Simulation summary

compound; space group; functional; result
Ni2PdTe4; Fd-3m; r²SCAN; "per-atom electron population of the occupied Ni(3d) states 8.8; Ni 3d-band center vs. EF (occupied states) -2.61 eV; per-atom electron population of the occupied Pd(4d) states 9.3; Pd 4d-band center vs. EF (occupied states) -3.20 eV; per-atom electron population of the occupied Te(5s) states 1.9; Te 5s-band center vs. EF (occupied states) -12.03 eV"
Pb3Ga10GeO20; C2/m; r²SCAN; "per-atom electron population of the occupied O(2p) states 5.0; occupied O 2p band center relative to the valence band maximum -2.43 eV"
AgGaAl₅; P4/mmm; r²SCAN; "per-atom electron population of the occupied Ag(4d) states 9.7; Ag 4d-band center vs. EF (occupied states) -6.09 eV; per-atom electron population of the occupied Ga(4s) states 1.2; Ga 4s-band center vs. EF (occupied states) -5.81 eV; per-atom electron population of the occupied Ga(4p) states 2.1; Ga 4p-band center vs. EF (occupied states) -4.46 eV"
Fe₅Se₄; I4/m; r²SCAN; "per-atom electron population of the occupied Fe(3d) states 6.6; Fe 3d-band center vs. EF (occupied states) -2.76 eV; per-atom electron population of the occupied Se(4p) states 4.7; Se 4p-band center vs. EF (occupied states) -3.78 eV"
K₃PtHS₂O₆Cl₂; Cmc2₁; r²SCAN; "per-atom electron population of the occupied S(3p) states 1.9; occupied S 3p band center relative to the valence band maximum -6.59 eV; per-atom electron population of the occupied Cl(3p) states 5.6; occupied Cl 3p band center relative to the valence band maximum -1.95 eV; per-atom electron population of the occupied O(2p) states 4.9; occupied O 2p band center relative to the valence band maximum -3.06 eV"
Y₂Mn₄Zn₃C₃; C2/c; r²SCAN; "per-atom electron population of the occupied C(2p) states 3.4; C 2p-band center vs. EF (occupied states) -3.72 eV"
C₃₅H₂₄Cu₂N₂O₁₄; P-1; r2SCAN+rVV10; "per-atom electron population of the occupied C(2p) states 2.6; occupied C 2p band center relative to the valence band maximum -5.54 eV; per-atom electron population of the occupied O(2p) states 4.6; occupied O 2p band center relative to the valence band maximum -5.34 eV"
C8H8BrN3O2S; P-1; r2SCAN+rVV10; "per-atom electron population of the occupied C(2p) states 2.5; occupied C 2p band center relative to the valence band maximum -5.40 eV; per-atom electron population of the occupied H(1s) states 0.6; occupied H 1s band center relative to the valence band maximum -7.40 eV; per-atom electron population of the occupied O(2p) states 4.7; occupied O 2p band center relative to the valence band maximum -4.30 eV"
RbBaSiO3(OH); P21; r²SCAN; "per-atom electron population of the occupied Rb(4p) states 6.0; occupied Rb 4p band center relative to the valence band maximum -9.25 eV; per-atom electron population of the occupied Ba(5p) states 5.9; occupied Ba 5p band center relative to the valence band maximum -10.58 eV; per-atom electron population of the occupied H(1s) states 0.4; occupied H 1s band center relative to the valence band maximum -6.76 eV"
Cs2Ag2SrBr6; C2/m; r2SCAN+rVV10; "per-atom electron population of the occupied Cs(5p) states 6.0; occupied Cs 5p band center relative to the valence band maximum -7.26 eV; per-atom electron population of the occupied Ag(4d) states 9.9; occupied Ag 4d band center relative to the valence band maximum -2.35 eV; per-atom electron population of the occupied Br(4p) states 5.7; occupied Br 4p band center relative to the valence band maximum -1.75 eV"
C10H12CdN4O4; P-1; r2SCAN+rVV10; "per-atom electron population of the occupied Cd(4d) states 10; occupied Cd 4d band center relative to the valence band maximum -6.16 eV; per-atom electron population of the occupied C(2p) states 2.7; occupied C 2p band center relative to the valence band maximum -4.86 eV; per-atom electron population of the occupied O(2p) states 4.8; occupied O 2p band center relative to the valence band maximum -2.96 eV"
C₂₆H₃₀N₁₂O₈; P-1; r2SCAN+rVV10; "per-atom electron population of the occupied C(2p) states 2.5; occupied C 2p band center relative to the valence band maximum -5.24 eV; per-atom electron population of the occupied H(1s) states 0.6; occupied H 1s band center relative to the valence band maximum -5.99 eV; per-atom electron population of the occupied O(2p) states 4.7; occupied O 2p band center relative to the valence band maximum -3.20 eV"
PtCu₆Ag; P4/mmm; r²SCAN; "per-atom electron population of the occupied Pt(5d) states 9.3; Pt 5d-band center vs. EF (occupied states) -3.28 eV; per-atom electron population of the occupied Cu(3d) states 9.8; Cu 3d-band center vs. EF (occupied states) -2.61 eV; per-atom electron population of the occupied Ag(4d) states 9.8; Ag 4d-band center vs. EF (occupied states) -5.38 eV"
SrAu₂SnGe; P4/nmm; r²SCAN; "per-atom electron population of the occupied Au(5d) states 9.7; Au 5d-band center vs. EF (occupied states) -5.03 eV; per-atom electron population of the occupied Sn(5s) states 1.6; Sn 5s-band center vs. EF (occupied states) -7.29 eV; per-atom electron population of the occupied Sn(5p) states 2.9; Sn 5p-band center vs. EF (occupied states) -3.30 eV"
HfTa₂Ga₄; I4/mmm; r²SCAN; "per-atom electron population of the occupied Ga(4p) states 2.3; Ga 4p-band center vs. EF (occupied states) -3.87 eV"
BaRhNbO6; C2; r²SCAN; "per-atom electron population of the occupied Ba(5p) states 5.9; occupied Ba 5p band center relative to the valence band maximum -10.67 eV; per-atom electron population of the occupied Rh(4d) states 6.7; occupied Rh 4d band center relative to the valence band maximum -4.01 eV; per-atom electron population of the occupied Nb(4d) states 2.5; occupied Nb 4d band center relative to the valence band maximum -4.04 eV"
YIr₂Ge₂; P4/nmm; r²SCAN; "per-atom electron population of the occupied Y(4d) states 2.0; Y 4d-band center vs. EF (occupied states) -2.81 eV; per-atom electron population of the occupied Ir(5d) states 8.1; Ir 5d-band center vs. EF (occupied states) -3.16 eV; per-atom electron population of the occupied Ge(4s) states 1.3; Ge 4s-band center vs. EF (occupied states) -9.72 eV"
La₅GeBi₂; Pbam; r2SCAN+rVV10; "per-atom electron population of the occupied Ge(4p) states 2.8; Ge 4p-band center vs. EF (occupied states) -1.66 eV; per-atom electron population of the occupied Bi(6s) states 1.6; Bi 6s-band center vs. EF (occupied states) -10.89 eV; per-atom electron population of the occupied Bi(6p) states 3.6; Bi 6p-band center vs. EF (occupied states) -2.48 eV"
SrYAuSe₃; Cmcm; r2SCAN+rVV10; "per-atom electron population of the occupied Y(4d) states 1.9; per-atom electron population of the occupied Au(5d) states 9.6; occupied Au 5d band center relative to the valence band maximum -4.03 eV; per-atom electron population of the occupied Se(4p) states 4.9; occupied Se 4p band center relative to the valence band maximum -2.73 eV"
Lu₂Ni₂Al; Immm; r²SCAN; "per-atom electron population of the occupied Al(3p) states 2.5; Al 3p-band center vs. EF (occupied states) -2.80 eV"
lead chloride iodide (PbICl); Pnma; r2SCAN+rVV10; "per-atom electron population of the occupied Pb(6s) states 2.0; occupied Pb 6s band center relative to the valence band maximum -6.63 eV; per-atom electron population of the occupied Pb(6p) states 1.4; per-atom electron population of the occupied I(5p) states 5.3; occupied I 5p band center relative to the valence band maximum -1.00 eV; per-atom electron population of the occupied Cl(3p) states 5.5"
Ba₅Pu₂O₁₂; P-1; r2SCAN+U; "per-atom electron population of the occupied O(2p) states 4.8; occupied O 2p band center relative to the valence band maximum -1.62 eV"
BaAgAu2; R-3m; r²SCAN; "per-atom electron population of the occupied Ba(5p) states 6.0; Ba 5p-band center vs. EF (occupied states) -13.79 eV; per-atom electron population of the occupied Ag(4d) states 9.9; Ag 4d-band center vs. EF (occupied states) -4.53 eV; per-atom electron population of the occupied Au(5d) states 9.8; Au 5d-band center vs. EF (occupied states) -4.19 eV"
K₂MnSnTe₄; I-42m; r2SCAN+rVV10; "per-atom electron population of the occupied Sn(5p) states 2.3; per-atom electron population of the occupied Te(5s) states 1.8; occupied Te 5s band center relative to the valence band maximum -10.36 eV; per-atom electron population of the occupied Te(5p) states 4.7; occupied Te 5p band center relative to the valence band maximum -1.71 eV"